DFT results

With GGA-PBEsol, we obtain for BaNiCu2 [R3m] a unit-cell volume (hexagonal axes, Z = 3) of 238.8 Å³.
With OFR2, we obtain for L12 TaCo3 [Pm-3m] a unit-cell volume of 46.22 Å³ and a number of formula units Z of 1.
With GGA-PBEsol, we obtain for NiRu2Cu5 [Pmmm] a unit-cell volume (Z = 1) of 95.19 Å³ and a volume per atom of 11.90 Å³.
With r2SCAN+rVV10, we obtain for Ca3SbO [Pm-3m] a unit-cell volume of 108.1 Å³ and a number of atoms in the cell of 5.
Calculations on Ba2SrAu3O6 [C2/m] with GGA-PBEsol yield a unit-cell volume of 515.3 Å³, a number of formula units Z of 2 and a volume per atom of 21.47 Å³.
With r2SCAN+D3(BJ)-ATM, we obtain for Pd2AgGa [P4/mmm] a unit-cell volume of 60.18 Å³ and a number of atoms in the cell of 4.
With MACE-MPA-0 (machine-learned potential), we obtain for CsMg4As3 [P4/mmm] a unit-cell volume (8 atoms) of 221.6 Å³.
With EAM (force field), we obtain for AlCu [Pm-3m] a unit-cell volume of 22.91 Å³ and a number of formula units Z of 1.
Calculations on Mg2PtSi2 [C2/m] with r2SCAN meta-GGA yield a unit-cell volume (20 atoms) of 340.8 Å³.
With r2SCAN meta-GGA, we obtain for γ-ZrNiH3 a unit-cell volume of 157.6 Å³ and a number of formula units Z of 4.
Calculations on SrY15In15SiO48 [P1] with HSE06 hybrid DFT yield a unit-cell volume of 1021 Å³, a number of formula units Z of 1 and a volume per atom of 12.76 Å³.
Calculations on Ta2Si3C4Ge [I-4m2] with PET-OMat-S (machine-learned potential) yield a unit-cell volume of 275.5 Å³ and a number of formula units Z of 2.